ZrTiS$_{4}$ (P$\bar{3}$m1) was studied in DFT-LDA, where its unit-cell volume (6 atoms) equals 114.2 Å³.
Within r2SCAN+rVV10, RbTlAu$_{2}$Br$_{6}$ (P2$_{1}$/m) is found to have a unit-cell volume (20 atoms) of 637.0 Å³.
Within r2SCAN0, VCo$_{3}$ (P6$_{3}$/mmc) is found to have a unit-cell volume (Z = 6) of 307.0 Å³ and a volume per atom of 12.79 Å³.
Within MACE-MPA-0 (machine-learned potential), Ni$_{7}$Hg (Fm$\bar{3}$m) is found to have a unit-cell volume (Z = 4) of 387.5 Å³.
Within GGA-PBEsol, PtAu$_{2}$Al (I4/mcm) is found to have a unit-cell volume (16 atoms) of 251.5 Å³.
Within mBEEF, NbAu$_{3}$ (P4/mmm) is found to have a unit-cell volume (4 atoms) of 67.71 Å³.
SrPdRhGe$_{2}$ (I$\bar{4}$m2) was studied in HSE, where its unit-cell volume equals 193.9 Å³ and its number of atoms in the cell equals 10.
Within r²SCAN, SrMnRhO$_{6}$ (P312) is found to have a unit-cell volume (Z = 1) of 118.2 Å³.
Within GGA-PBEsol, SnHfGe$_{2}$ (R3m) is found to have a unit-cell volume (hexagonal axes, 12 atoms) of 337.8 Å³.
Within PET-MAD-S 1.6 (machine-learned potential), HgZn$_{3}$TeSe$_{3}$ (Cm) is found to have a unit-cell volume of 412.9 Å³, a number of formula units Z of 2 and a volume per atom of 25.81 Å³.
InAlP$_{2}$ (P$\bar{4}$m2) was studied in MACE-MPA-0 (machine-learned potential), where its unit-cell volume equals 93.95 Å³ and its number of atoms in the cell equals 4.
Li$_{3}$TlP (P$\bar{3}$m1) was studied in r²SCAN, where its unit-cell volume equals 187.0 Å³, its number of atoms in the cell equals 10 and its volume per atom equals 18.70 Å³.
Within HSE, Mg3Si2O5(OH)4 (P31m) is found to have a unit-cell volume (18 atoms) of 181.3 Å³.
MnFeHfSi$_{2}$ (I$\bar{4}$m2) was studied in SevenNet-l3i5 (machine-learned potential), where its unit-cell volume (Z = 2) equals 140.3 Å³.
Pb$_{2}$ZnSnTe$_{4}$ (R$\bar{3}$m) was studied in GGA-PBEsol, where its unit-cell volume (hexagonal axes, Z = 3) equals 718.7 Å³.
Within GGA-PBEsol, fcc cobalt metal is found to have a unit-cell volume of 41.50 Å³, a number of atoms in the cell of 4 and a volume per atom of 10.37 Å³.